Simulation summary

At the PBE+D3(BJ) level, a freestanding sheet of InGaSSe [Cm] (2L) shows an energy of cleavage of 0.30 J/m2.
At the rev-vdW-DF2 level, a sheet of SnGeSe2 [Pmc21] (1 layer) (remark: doubtful) shows an energy of cleavage of 0.51 J/m2.
According to MACE-MPA-0+D3(BJ) (machine-learned potential), a freestanding sheet of cadmium chloride [R-3m] (3L) has an energy of cleavage of 0.21 J/m2.
According to PET-OMAD-S+D3(BJ) (machine-learned potential), a sheet of HfSSe [P3m1] (5 layers) has an energy of cleavage of 0.72 J/m2.
According to DFT (LDA), a sheet of SbGaSe2Te [R3m] (2 layers) (remark: doubtful: it includes the strain energy of another functional's geometry) has an energy of cleavage of 0.33 J/m2.
At the PET-OMat-S+D3(BJ) (machine-learned potential) level, a freestanding sheet of GeCrTe<sub>3</sub> [R-3] (2L) shows an energy of cleavage of 0.45 J/m2.
At the r2SCAN+SOC level, a sheet of TlGaTeS [R3m] (2 layers) (remark: doubtful: it includes the strain energy of another functional's geometry) shows an energy of cleavage of 0.03 J/m2.
According to PBE+D3(BJ), a freestanding sheet of MoSTe [Cm] (2L) has an energy of cleavage of 0.53 J/m2.